Calculated properties

r2SCAN run on tetragonal Cu₂AuZn in I4̄m2 finished: energy above hull (E_hull) = 0.0 meV atom⁻¹, cohesive energy E_c = 3.30 eV/atom, N(E_F) = 0.28 per eV per atom, bare electronic specific heat coefficient γ = 2.60 mJ/(mol K²), crystallographic density D_x = 11.95 g/cm^3, E_form (SOC) = -0.137 eV/atom
r2SCAN run on orthorhombic Cu₃Ag in Cmmm finished: energy above hull (E_hull) = 95 meV atom⁻¹, cohesive energy E_c = 3.54 eV/atom, N(E_F) = 0.28 per eV per atom, bare electronic specific heat coefficient γ = 2.60 mJ/(mol K²), crystallographic density D_x = 9.57 g/cm^3
r2SCAN run on orthorhombic SrAg₂GaAl in Imm2 finished: energy above hull (E_hull) = 55 meV atom⁻¹, cohesive energy E_c = 3.09 eV/atom, N(E_F) = 0.34 per eV per atom, bare electronic specific heat coefficient γ = 3.95 mJ/(mol K²), crystallographic density D_x = 6.00 g/cm^3
r2SCAN run on tetragonal SrZn₂In₂ in I4/mmm finished: energy above hull (E_hull) = 24 meV atom⁻¹, cohesive energy E_c = 2.30 eV/atom, N(E_F) = 0.36 per eV per atom, bare electronic specific heat coefficient γ = 4.25 mJ/(mol K²), crystallographic density D_x = 6.31 g/cm^3
r2SCAN run on tetragonal Ag₈Sb in I4/mmm finished: energy above hull (E_hull) = 30 meV atom⁻¹, cohesive energy E_c = 2.80 eV/atom, N(E_F) = 0.27 per eV per atom, bare electronic specific heat coefficient γ = 5.67 mJ/(mol K²), crystallographic density D_x = 10 g/cm^3, E_form (SOC) = 0.031 eV/atom
r2SCAN+rVV10 run on Ba2ZnSnN in P21/m finished: energy above hull (E_hull) = 41 meV atom⁻¹, cohesive energy E_c = 3.54 eV/atom, N(E_F) = 0.32 per eV per atom, bare electronic specific heat coefficient γ = 3.75 mJ/(mol K²), crystallographic density D_x = 5.45 g/cm^3, E_form (SOC) = -0.660 eV/atom
r2SCAN run on hexagonal Co₃Ir in P6₃/mmc finished: energy above hull (E_hull) = 16 meV atom⁻¹, cohesive energy E_c = 5.31 eV/atom, N(E_F) = 0.76 per eV per atom, bare electronic specific heat coefficient γ = 7.16 mJ/(mol K²), crystallographic density D_x = 13 g/cm^3, E_form (SOC) = 0.014 eV/atom
r2SCAN run on orthorhombic YZrTi in Pmmn finished: energy above hull (E_hull) = 137 meV atom⁻¹, cohesive energy E_c = 4.69 eV/atom, N(E_F) = 0.34 per eV per atom, bare electronic specific heat coefficient γ = 2.40 mJ/(mol K²), crystallographic density D_x = 5.23 g/cm^3
r2SCAN run on tetragonal CeCm₄O₁₀ in I4/mmm finished: energy above hull (E_hull) = 4 meV atom⁻¹, cohesive energy E_c = 6.33 eV/atom, N(E_F) = 0.47 per eV per atom, bare electronic specific heat coefficient γ = 1.32 ×10⁻⁴ k_B/K per atom, crystallographic density D_x = 10.74 g/cm^3, net magnetic moment = 24 μB per formula unit
r2SCAN run on tetragonal TiIr₄Zn₂Ge in P4/mmm finished: energy above hull (E_hull) = 35 meV atom⁻¹, cohesive energy E_c = 5.52 eV/atom, N(E_F) = 0.26 per eV per atom, bare electronic specific heat coefficient γ = 4.96 mJ/(mol K²), crystallographic density D_x = 15.26 g/cm^3, E_form (SOC) = -0.498 eV/atom
r2SCAN+rVV10 run on tetragonal BaAg₂BiAs in P4/nmm finished: energy above hull (E_hull) = 20 meV atom⁻¹, cohesive energy E_c = 3.38 eV/atom, N(E_F) = 0.25 per eV per atom, bare electronic specific heat coefficient γ = 3.00 mJ/(mol K²), crystallographic density D_x = 8.21 g/cm^3, E_form (SOC) = -0.538 eV/atom
r2SCAN run on cubic Ba₂RhCuZn₆ in Fm3̄m finished: energy above hull (E_hull) = 56 meV atom⁻¹, cohesive energy E_c = 2.47 eV/atom, N(E_F) = 0.30 per eV per atom, bare electronic specific heat coefficient γ = 7.2 mJ/(mol K²), crystallographic density D_x = 6.21 g/cm^3
r2SCAN run on rhombohedral Sc₂Mg₂Ni₃ in R3̄m finished: energy above hull (E_hull) = 63 meV atom⁻¹, cohesive energy E_c = 3.92 eV/atom, N(E_F) = 0.57 per eV per atom, bare electronic specific heat coefficient γ = 9.31 mJ/(mol K²), crystallographic density D_x = 4.53 g/cm^3
r2SCAN run on cubic zirconium monoarsenide (ZrAs) in Fm3̄m finished: energy above hull (E_hull) = 65 meV atom⁻¹, cohesive energy E_c = 5.55 eV/atom, N(E_F) = 0.50 per eV per atom, bare electronic specific heat coefficient γ = 2.38 mJ/(mol K²), crystallographic density D_x = 6.78 g/cm^3
r2SCAN run on tetragonal MgZrRuRh in P4mm finished: energy above hull (E_hull) = 51 meV atom⁻¹, cohesive energy E_c = 5.38 eV/atom, N(E_F) = 0.43 per eV per atom, bare electronic specific heat coefficient γ = 4.08 mJ/(mol K²), crystallographic density D_x = 8.20 g/cm^3
r2SCAN run on tetragonal Mg₃Pt₂Au in P4/mmm finished: energy above hull (E_hull) = 9 meV atom⁻¹, cohesive energy E_c = 4.12 eV/atom, N(E_F) = 0.25 per eV per atom, bare electronic specific heat coefficient γ = 3.48 mJ/(mol K²), crystallographic density D_x = 11.34 g/cm^3, E_form (SOC) = -0.777 eV/atom
r2SCAN run on orthorhombic ErReB₄ in Pbam (remark: 4f levels left out) finished: energy above hull (E_hull) = 0.0 meV atom⁻¹, N(E_F) = 0.25 per eV per atom, bare electronic specific heat coefficient γ = 3.60 mJ/(mol K²), crystallographic density D_x = 10.79 g/cm^3, E_form (SOC) = -0.658 eV/atom
r2SCAN run on CsMo3S3 in P63/m finished: energy above hull (E_hull) = 0.0 meV atom⁻¹, cohesive energy E_c = 4.75 eV/atom, N(E_F) = 0.008 per eV per atom, bare electronic specific heat coefficient γ = 0.133 mJ/(mol K²), crystallographic density D_x = 5.05 g/cm^3
r2SCAN run on BaZn3Sn3 in R-3m finished: energy above hull (E_hull) = 125 meV atom⁻¹, cohesive energy E_c = 2.54 eV/atom, N(E_F) = 0.37 per eV per atom, bare electronic specific heat coefficient γ = 6.09 mJ/(mol K²), crystallographic density D_x = 6.24 g/cm^3, E_form (SOC) = -0.219 eV/atom
r2SCAN run on hexagonal Lu₂Zn₁₇ in P6₃/mmc finished: energy above hull (E_hull) = 0.0 meV atom⁻¹, cohesive energy E_c = 2.01 eV/atom, N(E_F) = 0.24 per eV per atom, bare electronic specific heat coefficient γ = 10.6 mJ/(mol K²), crystallographic density D_x = 8.43 g/cm^3
r2SCAN run on monoclinic Ce₂UTaN₄ in P2/m finished: energy above hull (E_hull) = 33 meV atom⁻¹, cohesive energy E_c = 6.64 eV/atom, N(E_F) = 0.67 per eV per atom, bare electronic specific heat coefficient γ = 12.64 mJ/(mol K²), crystallographic density D_x = 11.28 g/cm^3, E_form (SOC) = -1.590 eV/atom
r2SCAN run on tetragonal HfMnAl₂ in P4/mmm finished: energy above hull (E_hull) = 83 meV atom⁻¹, cohesive energy E_c = 4.56 eV/atom, N(E_F) = 0.37 per eV per atom, bare electronic specific heat coefficient γ = 3.48 mJ/(mol K²), crystallographic density D_x = 7.17 g/cm^3, E_form (SOC) = -0.365 eV/atom
r2SCAN run on orthorhombic Ni₅RuPt₆ in Immm finished: energy above hull (E_hull) = 31 meV atom⁻¹, cohesive energy E_c = 5.39 eV/atom, N(E_F) = 0.94 per eV per atom, bare electronic specific heat coefficient γ = 26.6 mJ/(mol K²), crystallographic density D_x = 16.16 g/cm^3, E_form (SOC) = -0.082 eV/atom
r2SCAN run on tetragonal Ta₃Mn₄Al in P4/mmm finished: energy above hull (E_hull) = 68 meV atom⁻¹, cohesive energy E_c = 5.17 eV/atom, N(E_F) = 0.33 per eV per atom, bare electronic specific heat coefficient γ = 6.32 mJ/(mol K²), crystallographic density D_x = 11.24 g/cm^3, E_form (SOC) = -0.133 eV/atom